First-principles data

According to r²SCAN, RhInSb (space group F$\bar{4}$3m) has a 4d orbital population per Rh atom (occupied states) of 8.5, a mean energy of the filled rhodium 4d states measured from the Fermi level of -2.43 eV, a 5s orbital population per In atom (occupied states) of 1.2, a mean energy of the filled indium 5s states measured from the Fermi level of -5.85 eV, a 5p orbital population per In atom (occupied states) of 1.9 and a 5s orbital population per Sb atom (occupied states) of 1.5.
At the r²SCAN+rVV10 level, HgIn$_4$P$_4$S (space group R3m) shows a 5d orbital population per Hg atom (occupied states) of 9.9, a centroid of the occupied Hg 5d PDOS (E$_{VBM}$ = 0) of -6.63 eV, a 5s orbital population per In atom (occupied states) of 1.0, a centroid of the occupied In 5s PDOS (E$_{VBM}$ = 0) of -6.11 eV, a 5p orbital population per In atom (occupied states) of 1.7 and a 3p orbital population per P atom (occupied states) of 3.9.
At the r²SCAN level, CaAg2In4 (space group Pnma) shows a 4d orbital population per Ag atom (occupied states) of 9.7, a mean energy of the filled silver 4d states measured from the Fermi level of -5.37 eV, a 5s orbital population per In atom (occupied states) of 1.3, a mean energy of the filled indium 5s states measured from the Fermi level of -5.50 eV, a 5p orbital population per In atom (occupied states) of 2.3 and a mean energy of the filled indium 5p states measured from the Fermi level of -2.83 eV.
According to r²SCAN, Sr2Pt4GaAl3 (space group P-4m2) has a 5d orbital population per Pt atom (occupied states) of 9.2, a mean energy of the filled platinum 5d states measured from the Fermi level of -3.71 eV, a 4s orbital population per Ga atom (occupied states) of 1.3, a mean energy of the filled gallium 4s states measured from the Fermi level of -6.61 eV, a 4p orbital population per Ga atom (occupied states) of 2.3 and a mean energy of the filled gallium 4p states measured from the Fermi level of -3.40 eV.
At the r²SCAN+U level, Mn$_3$O$_4$F$_2$ (space group Cm) shows a 3d orbital population per Mn atom (occupied states) of 4.8, a centroid of the occupied Mn 3d PDOS (E$_{VBM}$ = 0) of -3.69 eV, a 2p orbital population per O atom (occupied states) of 5.0, a centroid of the occupied O 2p PDOS (E$_{VBM}$ = 0) of -3.10 eV, a 2p orbital population per F atom (occupied states) of 5.7 and a centroid of the occupied F 2p PDOS (E$_{VBM}$ = 0) of -4.95 eV.
At the r²SCAN level, AgPd(CO$_3$)$_2$ (space group P$\bar{1}$) shows a 2p orbital population per O atom (occupied states) of 4.7 and a centroid of the occupied O 2p PDOS (E$_{VBM}$ = 0) of -4.80 eV.
According to r²SCAN+rVV10, LaPdBr (space group P$\bar{3}$m1) has a 4p orbital population per Br atom (occupied states) of 5.3 and a centroid of the occupied Br 4p PDOS (E$_{VBM}$ = 0) of -4.20 eV.
According to r²SCAN+U, orthorhombic LuCrO$_3$ has a 2p orbital population per O atom (occupied states) of 5.0 and a centroid of the occupied O 2p PDOS (E$_{VBM}$ = 0) of -3.37 eV.
At the r²SCAN+rVV10 level, C$_4$H$_5$FO$_2$ (space group P2$_1$/c) shows a 2p orbital population per F atom (occupied states) of 5.3 and a centroid of the occupied F 2p PDOS (E$_{VBM}$ = 0) of -5.32 eV.
According to r²SCAN, ScPt$_2$ (space group C2/m) has a 3d orbital population per Sc atom (occupied states) of 1.8, a mean energy of the filled scandium 3d states measured from the Fermi level of -3.13 eV, a 5d orbital population per Pt atom (occupied states) of 9.0 and a mean energy of the filled platinum 5d states measured from the Fermi level of -3.47 eV.
At the r²SCAN level, Ba$_2$AgZn$_2$ (space group Amm2) shows a 5p orbital population per Ba atom (occupied states) of 6.0, a mean energy of the filled barium 5p states measured from the Fermi level of -14.14 eV, a 4d orbital population per Ag atom (occupied states) of 9.9, a mean energy of the filled silver 4d states measured from the Fermi level of -5.12 eV, a 3d orbital population per Zn atom (occupied states) of 10 and a mean energy of the filled zinc 3d states measured from the Fermi level of -7.34 eV.
According to r²SCAN, ErHP4O12 (space group P21/c) has a 2p orbital population per O atom (occupied states) of 5.0 and a centroid of the occupied O 2p PDOS (E$_{VBM}$ = 0) of -2.84 eV.
At the r²SCAN+rVV10 level, WSe$_2$ (space group C2/m) shows a 5d orbital population per W atom (occupied states) of 4.9, a mean energy of the filled tungsten 5d states measured from the Fermi level of -3.15 eV, a 4p orbital population per Se atom (occupied states) of 4.3 and a mean energy of the filled selenium 4p states measured from the Fermi level of -3.45 eV.
According to r²SCAN, Y$_3$GaN$_2$ (space group P6$_3$/mmc) has a 4d orbital population per Y atom (occupied states) of 1.6, a mean energy of the filled yttrium 4d states measured from the Fermi level of -2.74 eV, a 4s orbital population per Ga atom (occupied states) of 1.3, a mean energy of the filled gallium 4s states measured from the Fermi level of -5.49 eV, a 4p orbital population per Ga atom (occupied states) of 2.2 and a mean energy of the filled gallium 4p states measured from the Fermi level of -1.27 eV.
At the r²SCAN level, Sb$_4$O$_4$(SO$_4$)(OH)$_2$ (space group Pca2$_1$) shows a 5s orbital population per Sb atom (occupied states) of 1.6, a centroid of the occupied Sb 5s PDOS (E$_{VBM}$ = 0) of -5.89 eV, a 5p orbital population per Sb atom (occupied states) of 1.5, a centroid of the occupied Sb 5p PDOS (E$_{VBM}$ = 0) of -3.49 eV, a 2p orbital population per O atom (occupied states) of 5.0 and a centroid of the occupied O 2p PDOS (E$_{VBM}$ = 0) of -3.39 eV.
According to r²SCAN, TaMnIrZn (space group I$\bar{4}$m2) has a 3d orbital population per Zn atom (occupied states) of 9.9 and a mean energy of the filled zinc 3d states measured from the Fermi level of -7.53 eV.